cobalt nickel silicide (CoNi₃Si₄) (#6) | GFN1-xTB (tight binding) | unit cell volume (8 atoms): 106.4 Å³ | volume per atom: 13.30 Å³
titanium nickel cobalt silicide (TiNiCo₂Si₂) (#14) | PET-OMat-S (machine-learned potential) | cell volume (24 atoms): 292.4 Å³
nickel monosilicide (NiSi) (#59) | SevenNet-l3i5 (machine-learned potential) (remark: doubtful: it relaxed to a cell whose proportions differ from the given one's by over 8%) | unit cell volume (4 atoms): 46.66 Å³
intermetallic CoCu₂Al₃ (#42) | CHGNet 0.3.0 (machine-learned potential) (remark: doubtful: it relaxed to a cell whose proportions differ from the given one's by over 8%) | volume of the unit cell: 328.3 Å³ | number of atoms in the cell: 24
Cu₂CdGeS₂Te₂ (#40) | PBEsol | unit cell volume: 750.6 Å³ | number of formula units Z: 4
AlBP₂ (#156) | PET-OMAD-S (machine-learned potential) | unit cell volume: 62.91 Å³ | number of formula units Z: 1 | volume per atom: 15.73 Å³
rhombohedral dysprosium oxyfluoride | OFR2 | unit cell volume (hexagonal axes): 234.9 Å³ | number of formula units Z: 6 | volume per atom: 13.05 Å³
silver aluminum selenide (AgAlSe₂) (#156) | rev-vdW-DF2 | cell volume V (Z = 1): 85.89 Å³ | volume per atom: 21.47 Å³
In5GaAl2P6As2 (Cm) | LDA | cell volume V: 761.8 Å³ | number of atoms in the cell: 32
intermetallic PdAu₂ (#12) | HSE06 | conventional cell volume (Z = 4): 199.6 Å³ | volume per atom: 16.64 Å³
calcium gold silicide (CaAu₅Si₂) (#71) | LDA | conventional cell volume: 289.1 Å³ | number of formula units Z: 2
romarchite (tin monoxide) | r2SCAN+D3(BJ) | conventional cell volume: 68.16 Å³ | number of formula units Z: 2